NaSrNb2O6F (space group I-4m2) | HSE06 | calculated bandgap energy 3.37 eV
C8H8Ag2N6O11Zn (space group P-1, triclinic) | r2SCAN+rVV10 | CB effective mass me* at 3° from the a* direction 8.5 mₑ | electron effective mass at 3° from the b axis 18 mₑ
Ca3Ga3Si (space group C2/m, monoclinic) | r2SCAN | 4s-projected electron count per Ga site in the occupied bands 1.4 | centre of gravity of the occupied Ga 4s states with respect to the Fermi energy -6.09 eV | 4p-projected electron count per Ga site in the occupied bands 2.7 | centre of gravity of the occupied Ga 4p states with respect to the Fermi energy -2.26 eV | 3p-projected electron count per Si site in the occupied bands 3.2 | centre of gravity of the occupied Si 3p states with respect to the Fermi energy -3.39 eV
ScInAlN3 (space group P3m1), at 4 GPa | PET-OMAD-S (machine-learned potential) | mean atomic volume 10.5 Å^3/atom